ordered NaTlSe2.5S0.5 in Cm by LDA (remark: doubtful: it includes the strain energy of another functional's geometry) => E_mix (ref. NaTlS3 and NaTlSe3, both Cm) 21.19 meV/atom